DFT results

crystal  symmetry  case  theory  remark  result
Cu3TaTe3Se  R3m  electrons as charge carriers  r²SCAN + SOC  The undoped crystal's own electrons and holes change the coefficient by 10 μV/K or more up to 10¹⁸ per cm³ at 900 K, and the second set's often at heavier doping and lower temperature too. Those values hang on the gap, and on giving electrons and holes the same relaxation time. r2SCAN usually makes a gap too narrow. HSE06 gives these bands a gap of 1.60 eV  maximum power factor divided by relaxation time at 300 K 14 ×10¹⁰ W/(m K² s); maximum power factor divided by relaxation time at 600 K 27 ×10¹⁰ W/(m K² s); maximum power factor divided by relaxation time at 900 K 34 ×10¹⁰ W/(m K² s)
Zn2NBr  Pna2_1  electrons as charge carriers  r²SCAN + SOC  -  maximum power factor divided by relaxation time at 300 K 2.0 ×10¹⁰ W/(m K² s); maximum power factor divided by relaxation time at 600 K 5.5 ×10¹⁰ W/(m K² s); maximum power factor divided by relaxation time at 900 K 9.9 ×10¹⁰ W/(m K² s)
mercurous tellurite (Hg2TeO3)  Pma2  hole carriers  r²SCAN + SOC  -  maximum power factor divided by relaxation time at 300 K 5.2 ×10¹⁰ W/(m K² s); maximum power factor divided by relaxation time at 600 K 12 ×10¹⁰ W/(m K² s); maximum power factor divided by relaxation time at 900 K 17 ×10¹⁰ W/(m K² s)
Mg6Bi2PN  Fm-3m  electrons as charge carriers  HSE06 + SOC  -  largest ratio of power factor to scattering time at 600 K with a thermopower of at least 100 μV/K in magnitude 26 ×10¹⁰ W/(m K² s)
Li2BaMg(PO4)2  P-3  electrons  HSE06 + SOC  -  largest ratio of power factor to scattering time at 300 K with a thermopower of at least 100 μV/K in magnitude 3.0 ×10¹⁰ W/(m K² s)
HgCd2Se2S  Cmc2_1  electrons as charge carriers  HSE06 + SOC  -  maximum power factor divided by relaxation time at 300 K 1.3 ×10¹⁰ W/(m K² s); maximum power factor divided by relaxation time at 600 K 3.4 ×10¹⁰ W/(m K² s); maximum power factor divided by relaxation time at 900 K 6.2 ×10¹⁰ W/(m K² s)
barium selenite (BaSeO3)  P2_1/m  hole carriers  r²SCAN + SOC  -  maximum power factor divided by relaxation time at 300 K 10 ×10¹⁰ W/(m K² s); maximum power factor divided by relaxation time at 600 K 21 ×10¹⁰ W/(m K² s); maximum power factor divided by relaxation time at 900 K 27 ×10¹⁰ W/(m K² s)
zirconium pentatelluride (ZrTe5)  Cm  hole carriers  HSE06 + SOC  -  maximum power factor divided by relaxation time at 300 K 9.6 ×10¹⁰ W/(m K² s); maximum power factor divided by relaxation time at 600 K 22 ×10¹⁰ W/(m K² s); maximum power factor divided by relaxation time at 900 K 33 ×10¹⁰ W/(m K² s)
MgAs2  I4_122  electrons as charge carriers  HSE06 + SOC  -  maximum power factor divided by relaxation time at 300 K 8.4 ×10¹⁰ W/(m K² s); maximum power factor divided by relaxation time at 600 K 23 ×10¹⁰ W/(m K² s); maximum power factor divided by relaxation time at 900 K 43 ×10¹⁰ W/(m K² s)
CdSe  Fm-3m  electrons  HSE06 + SOC  -  maximum power factor divided by relaxation time at 300 K 5.8 ×10¹⁰ W/(m K² s); maximum power factor divided by relaxation time at 600 K 16 ×10¹⁰ W/(m K² s); maximum power factor divided by relaxation time at 900 K 27 ×10¹⁰ W/(m K² s)
L12 TaIr3  -  electrons as charge carriers  r²SCAN + SOC  The undoped crystal's own electrons and holes change the coefficient by 10 μV/K or more up to 10²¹ per cm³ at 300 K, up to 10²¹ at 600 K and up to 10²¹ at 900 K, and the second set's often at heavier doping and lower temperature too. Those values hang on the overlap, and on giving electrons and holes the same relaxation time  maximum power factor divided by relaxation time at 300 K 0.061 ×10¹⁰ W/(m K² s); maximum power factor divided by relaxation time at 600 K 0.12 ×10¹⁰ W/(m K² s); maximum power factor divided by relaxation time at 900 K 0.16 ×10¹⁰ W/(m K² s)